DFT results

With r²SCAN with HSE06 band edges, we obtain for a crystalline NiPt gate on a-HfO₂, with 7 O/nm² at the interface (remark: a learned potential made the glass; doubtful) a p-type Schottky barrier of 1.942 eV.
Calculations on the neutral point defect Vac_N (site 1 of 3) in GaAlNP [Cm] (periodic cell with 36 atoms) with PBEsol yield a calculated HOMO-LUMO energy gap ΔE_HL of 0.000 eV.
Calculations on lithium aluminum chromium oxide (Li₉Al₁₃Cr₆O₃₀) [P-1] with r²SCAN+U yield a mass per unit volume of 3.88 g cm⁻³, an energy above the convex hull of competing phases of 109 meV/atom and a D(E_F) of 0.07 per eV per atom.
With r2SCAN, we obtain for Ag5Ga3 [Immm] a density of states at the Fermi level of 0.21 per eV per atom.
Calculations on potassium iodide (KI) [Fm-3m] with r²SCAN+rVV10 yield an average Bader charge of K of 0.83 e and an average Bader charge of I of -0.83 e.
With r²SCAN + SOC, we obtain for InGeS₃ [P-31m] a thermopower of the undoped material at 900 K assuming DOS-proportional scattering of -789 uV/K.
Calculations on palladium silver boride (Pd₂AgB) [R3m] with r2SCAN yield a palladium 4d density of states at the Fermi energy per eV per palladium atom of 0.13, a silver 4d density of states at the Fermi energy per eV per silver atom of 0.039 and a boron 2p density of states at the Fermi energy per eV per boron atom of 0.25.
Calculations on Na₂TiOS₂ [P2₁/c] with r2SCAN yield an optical dielectric constant of 3.89, a phonon contribution to the static permittivity of 3.95, a refractive index of 1.97, a n_max − n_min of 0.130, a reflectance in the transparent region below the gap of 0.107 and an α_e of 14.4 Å³ per formula unit.